First-principles data

Compound & Symmetry & Functional & Remark & Result \\
\hline
Ti2CuAl & #47 & EAM (force field) & doubtful: it relaxed to a cell whose proportions differ from the given one's by over 8% & cell volume V (4 atoms) 64.23 Å³ \\
La3Ta2N5Se2 & #139 & DFT (r2SCAN) & - & conventional cell volume 406.8 Å³; number of atoms in the cell 24; volume per atom 16.95 Å³ \\
Pb2OClF & #67 & DFT (r2SCAN) & - & volume of the conventional unit cell (Z = 4) 420.8 Å³ \\
MnSb2 & Pa-3 & DFT (r2SCAN) & - & cell volume V (12 atoms) 291.2 Å³ \\
Fe2PtAl3 & #123 & PET-OMat-S (machine-learned potential) & - & unit cell volume 75.93 Å³; number of formula units Z 1; volume per atom 12.66 Å³ \\
SnPb3Ge4Si4 & #1 & DFT (r2SCAN) & - & unit cell volume (Z = 1) 319.6 Å³ \\
PbCdTe2 & Pmn21 & PET-OMAD-S (machine-learned potential) & doubtful: it relaxed to a cell whose proportions differ from the given one's by over 8% & cell volume (Z = 2) 248.5 Å³ \\
SrCaS6 & C2 & DFT (r2SCAN) & - & unit cell volume 381.3 Å³; number of formula units Z 2; volume per atom 23.83 Å³ \\
MgSc3O & #221 & r2SCAN+rVV10 & - & unit cell volume (Z = 1) 89.20 Å³ \\
W2AlB4 & #71 & DFT (r2SCAN) & - & volume of the unit cell 132.4 Å³; number of atoms in the cell 14 \\
Hf4ZrSe10 & #12 & HSE06+D3 & - & conventional cell volume 767.3 Å³; number of formula units Z 2 \\
GdPd3B & #221 & MACE-MPA-0 (machine-learned potential) & - & unit cell volume 81.23 Å³; number of atoms in the cell 5 \\
HfTiRh6In4 & #38 & DFT (r2SCAN) & - & unit cell volume 392.2 Å³; number of atoms in the cell 24 \\
LaPtGe & #194 & DFT (r2SCAN) & - & cell volume V 138.4 Å³; number of atoms in the cell 6 \\
GeSc2S4 & #119 & DFT (PBE) & - & unit cell volume 291.2 Å³; number of formula units Z 2 \\
LiMg & #123 & revPBE & - & conventional cell volume 41.65 Å³; number of formula units Z 1 \\
RbBaNbO4 & #19 & DFT (r2SCAN) & - & volume of the unit cell (Z = 4) 537.3 Å³ \\
TaMo3SSe7 & #6 & GFN1-xTB (tight binding) & - & unit-cell volume (12 atoms) 230.2 Å³ \\
ZrNiAl & #189 & DFT (PBEsol) & - & unit-cell volume 140.1 Å³; number of atoms in the cell 9 \\
NiIrSe4 & C2/m & r2SCAN+rVV10 & - & volume of the conventional unit cell (12 atoms) 228.8 Å³ \\
Mo2Co & #140 & DFT (PBEsol) & - & unit cell volume 163.2 Å³; number of atoms in the cell 12; volume per atom 13.60 Å³ \\
BaTh2Se6 & #71 & r2SCAN+rVV10 & - & unit-cell volume (Z = 2) 513.9 Å³; volume per atom 28.55 Å³ \\
Li2CdSiSe3Te & #8 & SevenNet-l3i5 (machine-learned potential) & - & unit cell volume (Z = 2) 419.2 Å³ \\
BaAlO(BO3) & #143 & DFT (r2SCAN) & - & conventional cell volume (7 atoms) 98.98 Å³ \\